Computed values

Compound  Space group  Method  Result
Ba<sub>2</sub>NbSbO<sub>6</sub>  R3, No. 146  DFT (r2SCAN)  volume of the conventional unit cell (hexagonal axes, 30 atoms) 492.6 Å³; volume per atom 16.42 Å³
Hf<sub>3</sub>TiC<sub>4</sub>  Pm-3m, No. 221  DFT-PBEsol  volume of the unit cell 93.66 Å³; number of formula units Z 1
CaCu<sub>7</sub>O<sub>12</sub>  Im-3, No. 204  DFT (r2SCAN)  volume of the unit cell 375.2 Å³; number of formula units Z 2
Co<sub>2</sub>AsPO<sub>8</sub>  P-1, No. 2  PET-OMAD-S+D3(BJ) (machine-learned potential)  cell volume 118.5 Å³; number of formula units Z 1; volume per atom 9.873 Å³
BaCu4As2  Cmmm  DFT (r2SCAN)  unit cell volume (14 atoms) 258.4 Å³
MgSn<sub>5</sub>  P-62m, No. 189  DFT (r2SCAN)  unit cell volume (Z = 1) 155.3 Å³; volume per atom 25.88 Å³
Ge<sub>2</sub>Si<sub>5</sub>  R3m, No. 160  PET-OMat-S (machine-learned potential)  cell volume V (hexagonal axes, Z = 6) 892.5 Å³
Ba<sub>2</sub>SnOS<sub>3</sub>  P2<sub>1</sub>/m, No. 11  r2SCAN+rVV10  unit cell volume 392.6 Å³; number of atoms in the cell 14
NaAgN<sub>2</sub>O<sub>6</sub>  R-3, No. 148  MACE-MPA-0 (machine-learned potential)  volume of the unit cell (hexagonal axes, 30 atoms) 411.0 Å³
MgScSe<sub>2</sub>I  P2/m, No. 10  PET-OMat-S+D3(BJ) (machine-learned potential)  cell volume V (Z = 1) 133.4 Å³
LaZrSb2  R-3m  r2SCAN+rVV10  unit-cell volume (hexagonal axes, 12 atoms) 348.8 Å³; volume per atom 29.07 Å³
SrZn<sub>2</sub>AlSi  Imm2, No. 44  HSEsol  cell volume V 192.7 Å³; number of atoms in the cell 10
rock-salt SnS  -  PW91  cell volume V (8 atoms) 198.7 Å³
Cs2NaAlCl6  Fm-3m  DFT (r2SCAN)  cell volume 1090 Å³; number of atoms in the cell 40; volume per atom 27.25 Å³
Pb<sub>2</sub>Zn<sub>2</sub>SSe<sub>3</sub>  Cm, No. 8  SCAN+rVV10  cell volume V 386.4 Å³; number of atoms in the cell 16; volume per atom 24.15 Å³
RbScCl4  Cmcm  r2SCAN+rVV10  unit cell volume (Z = 4) 701.8 Å³
CsCl-type MnRh  -  DFT-PBEsol  volume of the conventional unit cell 26.68 Å³; number of atoms in the cell 2
MgLiP  P4/nmm, No. 129  HSE12  volume of the unit cell 94.36 Å³; number of atoms in the cell 6; volume per atom 15.73 Å³
PtVGeSi  Pm  DFT-PBEsol  unit cell volume 119.2 Å³; number of formula units Z 2; volume per atom 14.89 Å³
Ta<sub>2</sub>O<sub>5</sub>  Pmm2, No. 25  DFT (r2SCAN)  unit cell volume (Z = 2) 174.5 Å³
InTeI  Pnnm  HSE06+D3  unit-cell volume 432.1 Å³; number of formula units Z 4
MgHg<sub>4</sub>S<sub>5</sub>  I-4m2, No. 119  r2SCAN+rVV10  conventional cell volume (20 atoms) 498.6 Å³
Pb<sub>2</sub>CdSSe<sub>2</sub>  I4mm, No. 107  DFT-PBEsol  volume of the unit cell (12 atoms) 305.9 Å³; volume per atom 25.49 Å³
GaN  -  PET-OMAD-S (machine-learned potential)  unit-cell volume (4 atoms) 45.52 Å³